Computed values

HfO₆Pb₂Sn (No. 123) / PBEsol / unit cell volume: 137.5 Å³ / number of formula units Z: 1
BiSbTe₃ (No. 10) / SevenNet-0+D3(BJ) (machine-learned potential) / unit cell volume (10 atoms): 324.7 Å³
RbNiFeF6 (Pmmm) / r2SCAN+U / unit cell volume: 126.5 Å³ / number of formula units Z: 1
Cl₂HgPa (No. 166) / r2SCAN+rVV10 / unit cell volume (hexagonal axes, 12 atoms): 321.5 Å³
orthorhombic SiS2 (Ibam) / r2SCAN+D3(BJ) / unit cell volume (Z = 4): 288.8 Å³ / volume per atom: 24.06 Å³
CdS₂Zn (No. 156) / PET-MAD-S 1.6 (machine-learned potential) / unit cell volume: 89.51 Å³ / number of formula units Z: 1 / volume per atom: 22.38 Å³
α-BMo / HSE12 / unit cell volume: 161.5 Å³ / number of formula units Z: 8 / volume per atom: 10.09 Å³
tetragonal perovskite O₃SnTi / AM05 / unit cell volume: 65.75 Å³ / number of formula units Z: 1
CsO₈RbSe₂Sr (No. 160) / r2SCAN+D3(BJ) / unit cell volume (hexagonal axes): 654.8 Å³ / number of atoms in the cell: 39 / volume per atom: 16.79 Å³
Ag₃Br₂I (No. 164) / SevenNet-0 (machine-learned potential) / unit cell volume (6 atoms): 158.6 Å³ / volume per atom: 26.43 Å³
AsCeNi (No. 194) / SevenNet-0 (machine-learned potential) / unit cell volume: 116.1 Å³ / number of atoms in the cell: 6
HfZr3Zn2 (P4mm) / PBEsol / unit cell volume: 117.2 Å³ / number of formula units Z: 1 / volume per atom: 19.54 Å³
CdSn₃Sr₂ (No. 8) / MACE-MPA-0 (machine-learned potential) / unit cell volume (12 atoms): 370.9 Å³
CoCuTe₄ (No. 12) / r2SCAN / unit cell volume (Z = 2): 283.8 Å³ / volume per atom: 23.65 Å³
Bi₃Pd₁₂Sb (No. 123) / r2SCAN / unit cell volume (Z = 1): 272.5 Å³ / volume per atom: 17.03 Å³
AlBaFSi (No. 129) / r2SCAN / unit cell volume: 174.5 Å³ / number of formula units Z: 2
Cu2TlAlS4 (I-4) / HSE06 / unit cell volume: 327.3 Å³ / number of formula units Z: 2 / volume per atom: 20.46 Å³
HNaSe (No. 11) / LAK / unit cell volume (6 atoms): 117.1 Å³ / volume per atom: 19.52 Å³
Bi₂Hf₃VZr₃ (No. 189) / HSE12 / unit cell volume (9 atoms): 199.7 Å³
CeOs₄P₁₂ (No. 204) / optB86b-vdW / unit cell volume (Z = 2): 532.1 Å³
zincblende BP / PET-OMat-S+D3(BJ) (machine-learned potential) / unit cell volume: 91.24 Å³ / number of formula units Z: 4
MoO₉W₂ (No. 65) / LDA / unit cell volume (24 atoms): 352.9 Å³
InGaN2 (Cm) / MACE-MPA-0 (machine-learned potential) / unit cell volume: 220.2 Å³ / number of atoms in the cell: 16
CGeO₈Si₂ (No. 5) / MACE-MPA-0 (machine-learned potential) / unit cell volume (Z = 2): 300.2 Å³ / volume per atom: 12.51 Å³